First-principles data

Within MACE-MPA-0 (machine-learned potential), FeB$_{2}$ [P6$_{3}$/mmc, #194] is found to have a conventional cell volume of 44.46 Å³, a number of atoms in the cell of 6 and a volume per atom of 7.410 Å³.
Ge3Si3N8 [C2] was studied in DFT (LDA), where its cell volume V (28 atoms) equals 286.1 Å³.
Within HSE12s, Zr$_{4}$NiGa [P4/mcc, #124] is found to have a unit cell volume of 233.2 Å³ and a number of atoms in the cell of 12.
CaTiF$_{5}$ [C2/c, #15] was studied in DFT-r2SCAN, where its conventional cell volume (28 atoms) equals 416.9 Å³.
CaPbSn$_{2}$O$_{6}$ [P4/mmm, #123] was studied in DFT-PBEsol, where its cell volume V (Z = 1) equals 131.9 Å³.
Ga$_{2}$SeS$_{2}$ [R3m, #160] was studied in HSE06+D3, where its volume of the unit cell (hexagonal axes, 15 atoms) equals 307.3 Å³ and its volume per atom equals 20.49 Å³.
Within DFT-r2SCAN, WRhCo2 [P4/mmm] is found to have a unit cell volume (Z = 1) of 49.62 Å³ and a volume per atom of 12.40 Å³.
SbGaN2 [P3m1] was studied in DFT-PBEsol, where its unit cell volume (4 atoms) equals 63.18 Å³.
Within DFT-PBEsol, paraelectric LiNbO3 [R-3c] is found to have a volume of the unit cell (hexagonal axes) of 317.3 Å³ and a number of formula units Z of 6.
Within r²SCAN+rVV10, Ca$_{2}$BiTaO$_{6}$ [P4/mmm, #123] is found to have a cell volume V of 146.9 Å³ and a number of formula units Z of 1.
CoU2O6 [P321] was studied in DFT-HSE06, where its unit cell volume equals 360.4 Å³ and its number of atoms in the cell equals 27.
Cr$_{2}$FeRuN [P4/mmm, #123] was studied in PET-OMat-S (machine-learned potential), where its cell volume equals 53.86 Å³, its number of atoms in the cell equals 5 and its volume per atom equals 10.77 Å³.
Within DFT-r2SCAN, Lu$_{2}$Sc$_{2}$C$_{3}$ [I2$_{1}$3, #199] is found to have a cell volume V (Z = 4) of 410.2 Å³ and a volume per atom of 14.65 Å³.
SrAl$_{4}$ [I4/mmm, #139] was studied in DFT-r2SCAN, where its cell volume (Z = 2) equals 222.5 Å³.
Cs$_{2}$ZnCl$_{2}$F$_{2}$ [I4/mmm, #139] was studied in r²SCAN+rVV10, where its conventional cell volume (14 atoms) equals 337.7 Å³.
SrMgO$_{2}$ [Pnma, #62] was studied in DFT-PBE, where its conventional cell volume equals 226.8 Å³ and its number of atoms in the cell equals 16.